First-principles data

[r2SCAN+rVV10] TlPu2Cl6 (P-31m): unit cell volume (9 atoms) = 296.4 Å³
[PET-MAD-S 1.6+D3(BJ) (machine-learned potential)] ordered Mg0.25Hg0.25Zn0.5Te0.75Se0.25 (P1): volume of the unit cell (8 atoms) = 233.3 Å³
[MACE-MPA-0 (machine-learned potential)] CaPb2 (R-3m): unit cell volume (hexagonal axes, 9 atoms) = 316.5 Å³
[EAM (force field)] TaAl5 (P6_322): unit cell volume (Z = 2) = 201.6 Å³
[rev-vdW-DF2] LaYTe3 (R3m): conventional cell volume (hexagonal axes, Z = 3) = 548.7 Å³, volume per atom = 36.58 Å³
[r²SCAN] HfAs2 (Pnma): conventional cell volume (12 atoms) = 224.9 Å³
[r2SCAN+rVV10] MoHg2P2S2 (P3m1): unit cell volume (7 atoms) = 147.1 Å³, volume per atom = 21.01 Å³
[GGA-PBE] ZnGeN2 (P2_1/c): cell volume V = 198.1 Å³, number of atoms in the cell = 16
[GGA-PBEsol] LaMg2P2 (P-3m1): cell volume V (Z = 1) = 108.8 Å³
[PET-OMAD-S (machine-learned potential)] TiRhCoAl (P4mm): unit cell volume = 51.74 Å³, number of atoms in the cell = 4
[r²SCAN] Ga2Te3 (Cc): volume of the unit cell (20 atoms) = 641.8 Å³, volume per atom = 32.09 Å³
[r²SCAN] L12 NbZn3 (Pm-3m): cell volume V = 59.36 Å³, number of atoms in the cell = 4
[r²SCAN] Ti3Ni3Pd (P63/m): conventional cell volume = 189.0 Å³, number of atoms in the cell = 14, volume per atom = 13.50 Å³
[MACE-MPA-0 (machine-learned potential)] M'-type YTaO4: unit cell volume = 152.8 Å³, number of atoms in the cell = 12, volume per atom = 12.73 Å³
[GFN1-xTB (tight binding)] AlB7P8 (Imm2): volume of the conventional unit cell (32 atoms) = 527.6 Å³
[r²SCAN] Zr4PdPt3In8 (I4/mmm): unit-cell volume = 632.7 Å³, number of formula units Z = 2
[r²SCAN] RaNbO3 (Pm-3m): unit-cell volume (Z = 1) = 71.20 Å³, volume per atom = 14.24 Å³
[r2SCAN-L] PdAu2In (F-43m): volume of the unit cell = 288.0 Å³, number of formula units Z = 4
[r2SCAN+rVV10] ZrMoTe4 (Pmmn): unit-cell volume (12 atoms) = 334.5 Å³, volume per atom = 27.88 Å³
[GGA-PBE] ordered In0.5Al0.25Ga0.25As (P3m1): unit cell volume = 212.6 Å³, number of atoms in the cell = 8
[r²SCAN] Rb2KCrF6 (Fm-3m): cell volume = 683.2 Å³, number of atoms in the cell = 40, volume per atom = 17.08 Å³
[r²SCAN] Ca2Ge2ICl5 (P3m1): unit cell volume = 305.2 Å³, number of formula units Z = 1, volume per atom = 30.52 Å³
[r²SCAN] BaLaAuS3 (Pnma): unit cell volume = 700.3 Å³, number of formula units Z = 4
[r²SCAN] RbKF2 (R-3m): conventional cell volume (hexagonal axes) = 246.3 Å³, number of formula units Z = 3